Computed values

Task: estimate the r2SCAN result for the Hf-Ir-Cu compound Hf₄IrCu (Cmmm).
Answer: volume of the unit cell (12 atoms) 223.0 Å³ and volume per atom 18.58 Å³

Q: What does r²SCAN+rVV10 give for the barium titanium phosphide Ba₄TiP₄ (P-43n)?
A: The unit cell volume (72 atoms) is 2284 Å³.

Q: What does r2SCAN give for Sc₄As₃Se (Cmmm)?
A: The conventional cell volume (Z = 2) is 327.4 Å³.

Task: estimate the r2SCAN result for the strontium zinc niobium oxide Sr₂ZnNbO₆ (C2/m).
Answer: volume of the conventional unit cell (Z = 2) 251.0 Å³ and volume per atom 12.55 Å³

Q: What does r2SCAN give for the cadmium mercury zinc selenide CdHg₂Zn₂Se₅ (R3m)?
A: The conventional cell volume (hexagonal axes) is 797.2 Å³ and the number of formula units Z is 3.

Q: What does r2SCAN give for zincblende SiGe?
A: The volume of the conventional unit cell is 171.6 Å³, the number of formula units Z is 4 and the volume per atom is 21.45 Å³.

Task: estimate the r2SCAN result for the cadmium iridium selenide CdIr₂Se₄ (P-3m1).
Answer: conventional cell volume (Z = 2) 336.6 Å³

Task: estimate the SevenNet-0 (machine-learned potential) result for delafossite CuYO2 (R-3m).
Answer: unit-cell volume (hexagonal axes) 189.2 Å³ and number of atoms in the cell 12

Q: What does r²SCAN+D4 give for chalcopyrite CuGaSe2 (I-42d)?
A: The volume of the conventional unit cell (Z = 4) is 344.4 Å³.

Task: estimate the PET-OMat-S (machine-learned potential) result for the Mo-Ni-Ag compound Mo₂Ni₃Ag₃ (Pm).
Answer: unit cell volume (8 atoms) 116.7 Å³ and volume per atom 14.59 Å³

Q: What does GAM give for the magnesium hafnium nitride MgHfN₂ (R-3m)?
A: The unit-cell volume (hexagonal axes, 12 atoms) is 136.5 Å³ and the volume per atom is 11.38 Å³.

Task: estimate the rigid-ion Morse (force field) result for ZrGe3O8 (Pmmm).
Answer: unit-cell volume (12 atoms) 123.6 Å³

Q: What does r²SCAN+rVV10 give for the rubidium cerium neptunium sulfide Rb₄CeNp₃S₈ (R-3m)?
A: The cell volume V (hexagonal axes, Z = 3) is 1386 Å³ and the volume per atom is 28.87 Å³.

Q: What does r2SCAN give for LiScMg₂Cr₄Si₄ (P4/nmm)?
A: The conventional cell volume is 397.9 Å³ and the number of formula units Z is 2.

Q: What does r²SCAN+rVV10 give for C₁₈H₁₀S₄ (P-1)?
A: The unit cell volume is 381.5 Å³ and the number of formula units Z is 1.

Q: What does PBEsol give for the Ag-Cu-Al compound Ag₂CuAl₄ (R-3m)?
A: The unit cell volume (hexagonal axes) is 338.2 Å³ and the number of atoms in the cell is 21.